vdW-DF2 run on triclinic CuWO4 finished: formation energy per atom = -1.9 eV/atom [expt.: formation enthalpy = -1105 kJ/mol (298 K)]
r2SCAN+rVV10 run on ordered Sn0.25Ge0.75Te in #160 finished: formation energy per atom = -0.1 eV/atom
vdW-DF-cx run on TiWSe4 in P2/m (remark: doubtful: it includes the strain energy of another functional's geometry) finished: formation energy per atom = -0.7 eV/atom
DFT (PBEsol) run on B5N4Sb in #82 finished: formation energy per atom = -0.2 eV/atom
B3LYP run on hexagonal Mn3Ge finished: formation energy per atom = 0.0 eV/atom
r2SCAN+rVV10 run on LiRh8CuIn10 in P4/m finished: formation energy per atom = -0.4 eV/atom
GAM run on VNi5 in C2/m finished: formation energy per atom = -0.1 eV/atom
r2SCAN meta-GGA run on Na2AlSi3ON5 in #7 finished: formation energy per atom = -1.5 eV/atom